DFT results

1. tetragonal barium niobium nitride (BaNbN₂) [P4/nmm]: r²SCAN total magnetic moment 0.38 μB/formula unit
2. tetragonal Be₂SeTe [P4/nmm]: r2SCAN+rVV10 total magnetic moment 0.00 μB/formula unit
3. cubic silver telluride (AgTe₃) [Im3̄m]: r²SCAN total magnetic moment 0.00 μB/formula unit
4. orthorhombic barium lanthanum nickel oxide (BaLa₂NiO₅) [Immm]: r2SCAN+U total magnetic moment 0.00 μB/formula unit
5. M'-type O₄TaY: PBE0 total magnetic moment 0.00 μB/formula unit
6. monoclinic barium tantalum oxide (Ba₂₀Ta₈O₃₉) [C2]: r²SCAN total magnetic moment 0.00 μB/formula unit
7. rhombohedral silver scandium sulfide (AgScS₂) [R3̄m]: HSE06 total magnetic moment 0.00 μB/formula unit
8. ThCr2Si2-type As₂BaCo₂ [I4/mmm]: r²SCAN total magnetic moment 0.00 μB/formula unit
9. Mg3SeS2 [Cmcm]: r2SCAN+rVV10 total magnetic moment 0.00 μB/formula unit
10. orthorhombic niobium chromium arsenide (NbCrAs) [Pnma]: GGA-PBE total magnetic moment 1.70 μB/formula unit
11. orthorhombic Cl₃I₃K₂Mn [Fmm2]: r2SCAN+rVV10 (remark: another spin order may be lower) total magnetic moment 3.04 μB/formula unit
12. rhombohedral BrCsO₃ [R3m]: r²SCAN total magnetic moment 0.00 μB/formula unit